Calculated properties

crystal & space group & functional & result \\
\hline
trigonal RbAu$_3$S$_2$ & P-3m1, trigonal & r2SCAN+rVV10 & conventional cell volume (Z = 1) 158.4 Å³ \\
CsCl-type ScRu & - & DFT (r2SCAN) & conventional cell volume (Z = 1) 32.56 Å³ \\
tetragonal AlInN$_2$ & P-4m2, tetragonal & vdW-DF-cx & conventional cell volume (4 atoms) 52.05 Å³ \\
cubic LiZrRuSb & F-43m, cubic & DFT (LDA) & conventional cell volume 253.7 Å³; number of atoms in the cell 16 \\
Ti3AgS3 & P63/mmc & SevenNet-0 (machine-learned potential) & conventional cell volume 266.4 Å³; number of formula units Z 2 \\
tetragonal CaSiP$_2$ & I-42d, tetragonal & DFT (r2SCAN) & conventional cell volume 346.4 Å³; number of formula units Z 4; volume per atom 21.65 Å³ \\
Rb4H2O2BrCl & Pm & vdW-DF-C09 & conventional cell volume 241.9 Å³; number of atoms in the cell 10 \\
Rb3LiTl2F9 & P-3m1 & DFT (r2SCAN) & conventional cell volume 251.7 Å³; number of formula units Z 1 \\
monoclinic Sr$_4$Au$_7$ & P2/m, monoclinic & r2SCAN+rVV10 & conventional cell volume (33 atoms) 849.8 Å³ \\
tetragonal Ba$_2$Sr$_2$SiGe & P-4m2, tetragonal & HSE12s & conventional cell volume 243.1 Å³; number of atoms in the cell 6 \\
orthorhombic SrRh$_2$Ga$_2$ & Fddd, orthorhombic & DFT (r2SCAN) & conventional cell volume 814.0 Å³; number of atoms in the cell 40 \\
orthorhombic HfZr$_3$O$_8$ & Amm2, orthorhombic & MACE-MPA-0+D3(BJ) (machine-learned potential) & conventional cell volume 274.2 Å³; number of formula units Z 2 \\
orthorhombic Cd$_2$Mg$_2$S$_3$Se & Pmm2, orthorhombic & r2SCAN+D4 & conventional cell volume (8 atoms) 196.5 Å³ \\
orthorhombic Sr$_3$CaSO$_3$ & Amm2, orthorhombic & DFT (r2SCAN) & conventional cell volume (Z = 2) 300.0 Å³ \\
In4AlN4As & Imm2 & hybrid DFT (HSE06) & conventional cell volume (Z = 2) 330.8 Å³ \\
B2 AlRu & Pm-3m & DFT (LDA) & conventional cell volume (Z = 1) 25.89 Å³; volume per atom 12.95 Å³ \\
Ti3CuZn2CdSi2 & Amm2 & PET-MAD-S 1.6 (machine-learned potential) & conventional cell volume 272.6 Å³; number of formula units Z 2 \\
tetragonal Tm$_2$Au$_2$In & P4/mbm, tetragonal & DFT (r2SCAN) & conventional cell volume (Z = 2) 223.2 Å³; volume per atom 22.32 Å³ \\
monoclinic AsPS$_3$ & P2$_1$/c, monoclinic & PET-OMat-S+D3(BJ) (machine-learned potential) & conventional cell volume 436.9 Å³; number of atoms in the cell 20 \\
trigonal CaRhO$_6$Cl & P312, trigonal & SevenNet-0 (machine-learned potential) & conventional cell volume 114.6 Å³; number of formula units Z 1 \\
triclinic C$_{26}$H$_{36}$Al$_2$Cl$_6$N$_2$ & P-1, triclinic & r2SCAN+rVV10 & conventional cell volume (72 atoms) 730.8 Å³ \\
Zr3HfTi4Si8 & Pmm2 & MACE-MPA-0 (machine-learned potential) & conventional cell volume (16 atoms) 262.5 Å³; volume per atom 16.40 Å³ \\
Y3Mg3CuAuZn & P-6 & DFT (r2SCAN) & conventional cell volume (Z = 1) 200.1 Å³; volume per atom 22.23 Å³ \\
cubic Ni$_3$Zn & Pm-3m, cubic & MACE-MPA-0 (machine-learned potential) & conventional cell volume 45.86 Å³; number of formula units Z 1 \\
monoclinic Ba$_2$In$_2$O$_5$ (barium indate) & C2/m, monoclinic & SevenNet-l3i5+D3(BJ) (machine-learned potential) & conventional cell volume (18 atoms) 315.8 Å³; volume per atom 17.54 Å³ \\
InO & I4/mmm & r2SCANh & conventional cell volume 144.2 Å³; number of atoms in the cell 8 \\
tetragonal TiPt$_7$ & I4/mmm, tetragonal & DFT (r2SCAN) & conventional cell volume (16 atoms) 242.9 Å³ \\
SnPbPCl & P2/m & PET-OMAD-S (machine-learned potential) & conventional cell volume (8 atoms) 208.8 Å³; volume per atom 26.10 Å³ \\
orthorhombic Au$_2$NiAg$_3$In$_2$ & C222, orthorhombic & SevenNet-0 (machine-learned potential) & conventional cell volume (16 atoms) 288.5 Å³ \\
tetragonal Nb$_3$Au & P4/mmm, tetragonal & DFT (r2SCAN) & conventional cell volume 71.28 Å³; number of formula units Z 1 \\
orthorhombic Si$_2$CGe & Pmn2$_1$, orthorhombic & DFT-PBE & conventional cell volume 120.8 Å³; number of formula units Z 2 \\
monoclinic GeNbSe & C2/m, monoclinic & r2SCAN+rVV10 & conventional cell volume (12 atoms) 222.0 Å³ \\